## Fr₂PtSe₂ (Immm)
r2SCAN+rVV10 results
electric field gradient V_zz at Fr: -18.9 ×10²¹ V/m²
Fr quadrupolar asymmetry parameter η_Q: 0.90
electric field gradient V_zz at Se: -24.5 ×10²¹ V/m²
Se quadrupolar asymmetry parameter η_Q: 0.46

## Bi₂AsS (R3̄m)
r2SCAN+rVV10 results
electric field gradient V_zz at Bi: 13.1 ×10²¹ V/m²
Bi quadrupolar asymmetry parameter η_Q: 0.00
magnitude of the Bi quadrupole coupling constant: 134 MHz
highest zero-field quadrupole resonance frequency of the Bi nuclei: 22.3 MHz
electric field gradient V_zz at As: 5.60 ×10²¹ V/m²
As quadrupolar asymmetry parameter η_Q: 0.00

## LaMg₄Rh (Pmma)
r2SCAN results
electric field gradient V_zz at La: 7.46 ×10²¹ V/m²
La quadrupolar asymmetry parameter η_Q: 0.83
magnitude of the La quadrupole coupling constant: 37.2 MHz
highest zero-field quadrupole resonance frequency of the La nuclei: 7.38 MHz
electric field gradient V_zz at Rh: 14.0 ×10²¹ V/m²
Rh quadrupolar asymmetry parameter η_Q: 0.20

## PbCrF₄ (I4/mcm)
r2SCAN+U results
electric field gradient V_zz at F: 5.11 ×10²¹ V/m²
F quadrupolar asymmetry parameter η_Q: 0.82

## ScMgPt₂Ga₄ (Amm2)
r2SCAN results
electric field gradient V_zz at Sc: 4.61 ×10²¹ V/m²
Sc quadrupolar asymmetry parameter η_Q: 0.94
magnitude of the Sc quadrupole coupling constant: 24.5 MHz
highest zero-field quadrupole resonance frequency of the Sc nuclei: 4.75 MHz
electric field gradient V_zz at Mg: 1.73 ×10²¹ V/m²
Mg quadrupolar asymmetry parameter η_Q: 0.92

## TcICl₃ (Cc)
r2SCAN+rVV10 results
electric field gradient V_zz at Tc: 2.13 ×10²¹ V/m²
Tc quadrupolar asymmetry parameter η_Q: 0.63
magnitude of the Tc quadrupole coupling constant: 6.63 MHz
highest zero-field quadrupole resonance frequency of the Tc nuclei: 1.07 MHz
electric field gradient V_zz at I: 50.7 ×10²¹ V/m²
I quadrupolar asymmetry parameter η_Q: 0.33

## CdAu₂F₁₂ (C2/c)
r2SCAN results
electric field gradient V_zz at Cd: -3.48 ×10²¹ V/m²
Cd quadrupolar asymmetry parameter η_Q: 0.22

## FeAgZn (P4/nmm)
r2SCAN results
electric field gradient V_zz at Fe: 5.30 ×10²¹ V/m²
Fe quadrupolar asymmetry parameter η_Q: 0.00
electric field gradient V_zz at Ag: -1.06 ×10²¹ V/m²
Ag quadrupolar asymmetry parameter η_Q: 0.00
electric field gradient V_zz at Zn: -0.76 ×10²¹ V/m²
Zn quadrupolar asymmetry parameter η_Q: 0.00

## Rb₂GaTiBr₆ (P2₁/c)
r2SCAN+U+rVV10 results
electric field gradient V_zz at Rb: -1.31 ×10²¹ V/m²
Rb quadrupolar asymmetry parameter η_Q: 0.96
magnitude of the Rb quadrupole coupling constant: 4.23 MHz
highest zero-field quadrupole resonance frequency of the Rb nuclei: 2.42 MHz
electric field gradient V_zz at Ga: -0.30 ×10²¹ V/m²
Ga quadrupolar asymmetry parameter η_Q: 0.42

## Zr2CSb (P63/mmc)
r2SCAN results
electric field gradient V_zz at Zr: 2.42 ×10²¹ V/m²
Zr quadrupolar asymmetry parameter η_Q: 0.00
magnitude of the Zr quadrupole coupling constant: 10.3 MHz
highest zero-field quadrupole resonance frequency of the Zr nuclei: 3.09 MHz
electric field gradient V_zz at C: 0.09 ×10²¹ V/m²
C quadrupolar asymmetry parameter η_Q: 0.00

## Sc₂Ga₂Al (P4/mbm)
r2SCAN results
electric field gradient V_zz at Sc: -2.51 ×10²¹ V/m²
Sc quadrupolar asymmetry parameter η_Q: 0.68
magnitude of the Sc quadrupole coupling constant: 13.4 MHz
highest zero-field quadrupole resonance frequency of the Sc nuclei: 2.73 MHz
electric field gradient V_zz at Ga: -6.69 ×10²¹ V/m²
Ga quadrupolar asymmetry parameter η_Q: 0.56

## Na₂CuF₄ (P2₁/c)
r2SCAN+U results
electric field gradient V_zz at Na: -0.72 ×10²¹ V/m²
Na quadrupolar asymmetry parameter η_Q: 0.27
magnitude of the Na quadrupole coupling constant: 1.82 MHz
highest zero-field quadrupole resonance frequency of the Na nuclei: 0.921 MHz
electric field gradient V_zz at Cu: -21.5 ×10²¹ V/m²
Cu quadrupolar asymmetry parameter η_Q: 0.15

## Ac₂PuN₄ (I4/mmm)
r2SCAN results
electric field gradient V_zz at Ac: -19.8 ×10²¹ V/m²
Ac quadrupolar asymmetry parameter η_Q: 0.00

## YPt₅ (P6/mmm)
r2SCAN results
electric field gradient V_zz at Y: 10.4 ×10²¹ V/m²
Y quadrupolar asymmetry parameter η_Q: 0.00

## FrTl₂IF₂ (P2₁/m)
r2SCAN+rVV10 results
electric field gradient V_zz at F: 3.57 ×10²¹ V/m²
F quadrupolar asymmetry parameter η_Q: 0.53

## AuGeAs₂ (I4̄2d)
r2SCAN results
electric field gradient V_zz at Ge: -0.21 ×10²¹ V/m²
Ge quadrupolar asymmetry parameter η_Q: 0.00
magnitude of the Ge quadrupole coupling constant: 0.979 MHz
highest zero-field quadrupole resonance frequency of the Ge nuclei: 0.163 MHz
electric field gradient V_zz at As: 7.56 ×10²¹ V/m²
As quadrupolar asymmetry parameter η_Q: 0.95

## LaNiZnAl (R3m)
r2SCAN results
electric field gradient V_zz at Al: 2.95 ×10²¹ V/m²
Al quadrupolar asymmetry parameter η_Q: 0.00
magnitude of the Al quadrupole coupling constant: 10.5 MHz
highest zero-field quadrupole resonance frequency of the Al nuclei: 3.14 MHz

## CH₃Cl₃Te (P2₁/c)
r2SCAN+rVV10 results
electric field gradient V_zz at C: 3.03 ×10²¹ V/m²
C quadrupolar asymmetry parameter η_Q: 0.04
electric field gradient V_zz at Te: -72.3 ×10²¹ V/m²
Te quadrupolar asymmetry parameter η_Q: 0.13

## Y₂Cu (Pnma)
r2SCAN results
electric field gradient V_zz at Cu: -3.64 ×10²¹ V/m²
Cu quadrupolar asymmetry parameter η_Q: 0.77
magnitude of the Cu quadrupole coupling constant: 19.4 MHz
highest zero-field quadrupole resonance frequency of the Cu nuclei: 10.6 MHz

## Rb₂NaAlAs₂ (Ibam)
r2SCAN+rVV10 results
electric field gradient V_zz at As: -7.75 ×10²¹ V/m²
As quadrupolar asymmetry parameter η_Q: 0.07
magnitude of the As quadrupole coupling constant: 58.3 MHz
highest zero-field quadrupole resonance frequency of the As nuclei: 29.2 MHz

## FrBaSbS₄ (P2₁/m)
r2SCAN+rVV10 results
electric field gradient V_zz at Sb: 2.85 ×10²¹ V/m²
Sb quadrupolar asymmetry parameter η_Q: 0.85
magnitude of the Sb quadrupole coupling constant: 37.5 MHz
highest zero-field quadrupole resonance frequency of the Sb nuclei: 10.2 MHz

## NaPbMoF₆ (P3̄1c)
r2SCAN+U results
electric field gradient V_zz at Mo: 1.19 ×10²¹ V/m²
Mo quadrupolar asymmetry parameter η_Q: 0.00
magnitude of the Mo quadrupole coupling constant: 0.631 MHz
highest zero-field quadrupole resonance frequency of the Mo nuclei: 0.189 MHz
electric field gradient V_zz at F: 7.65 ×10²¹ V/m²
F quadrupolar asymmetry parameter η_Q: 0.40

## Y₃Zr₃CuTe₂ (P6̄2m)
r2SCAN results
electric field gradient V_zz at Y: -7.75 ×10²¹ V/m²
Y quadrupolar asymmetry parameter η_Q: 0.50
electric field gradient V_zz at Zr: 4.04 ×10²¹ V/m²
Zr quadrupolar asymmetry parameter η_Q: 0.89
magnitude of the Zr quadrupole coupling constant: 17.2 MHz
highest zero-field quadrupole resonance frequency of the Zr nuclei: 4.63 MHz

## LiYbSb (Pnma)
r2SCAN results
electric field gradient V_zz at Li: 0.03 ×10²¹ V/m²
electric field gradient V_zz at Sb: 5.07 ×10²¹ V/m²
Sb quadrupolar asymmetry parameter η_Q: 0.41
magnitude of the Sb quadrupole coupling constant: 66.6 MHz
highest zero-field quadrupole resonance frequency of the Sb nuclei: 19.4 MHz

## Ti₃Ni₂In₃ (P6̄2m)
r2SCAN results
electric field gradient V_zz at Ti: 3.71 ×10²¹ V/m²
Ti quadrupolar asymmetry parameter η_Q: 0.65
magnitude of the Ti quadrupole coupling constant: 22.2 MHz
highest zero-field quadrupole resonance frequency of the Ti nuclei: 4.54 MHz
electric field gradient V_zz at Ni: 1.21 ×10²¹ V/m²
Ni quadrupolar asymmetry parameter η_Q: 0.00

## TiCr₃Pd₁₂ (P4/mmm)
r2SCAN results
electric field gradient V_zz at Ti: -0.42 ×10²¹ V/m²
Ti quadrupolar asymmetry parameter η_Q: 0.00
magnitude of the Ti quadrupole coupling constant: 2.51 MHz
highest zero-field quadrupole resonance frequency of the Ti nuclei: 0.537 MHz

## CaSn₃ (Pm3̄m)
r2SCAN results
electric field gradient V_zz at Ca: 0.00 ×10²¹ V/m²
electric field gradient V_zz at Sn: 12.8 ×10²¹ V/m²
Sn quadrupolar asymmetry parameter η_Q: 0.00

## RaPtCl5 (C2/c)
r2SCAN+rVV10 results
electric field gradient V_zz at Ra: 12.9 ×10²¹ V/m²
Ra quadrupolar asymmetry parameter η_Q: 0.36

## Y₂Cu₃Ga₅ (Ibam)
r2SCAN results
electric field gradient V_zz at Y: 3.64 ×10²¹ V/m²
Y quadrupolar asymmetry parameter η_Q: 0.13

## Zn₆InGa₈ (R3̄)
r2SCAN results
electric field gradient V_zz at Zn: -2.88 ×10²¹ V/m²
Zn quadrupolar asymmetry parameter η_Q: 0.47
magnitude of the Zn quadrupole coupling constant: 8.50 MHz
highest zero-field quadrupole resonance frequency of the Zn nuclei: 2.45 MHz
electric field gradient V_zz at In: -6.74 ×10²¹ V/m²
In quadrupolar asymmetry parameter η_Q: 0.00

## LaAlTe₃ (C2/m)
r2SCAN+rVV10 results
electric field gradient V_zz at La: 5.89 ×10²¹ V/m²
La quadrupolar asymmetry parameter η_Q: 0.08
magnitude of the La quadrupole coupling constant: 29.3 MHz
highest zero-field quadrupole resonance frequency of the La nuclei: 6.28 MHz
electric field gradient V_zz at Al: 1.41 ×10²¹ V/m²
Al quadrupolar asymmetry parameter η_Q: 0.93

## Ag2Ga3 (Fdd2)
r2SCAN results
electric field gradient V_zz at Ag: 3.12 ×10²¹ V/m²
Ag quadrupolar asymmetry parameter η_Q: 0.79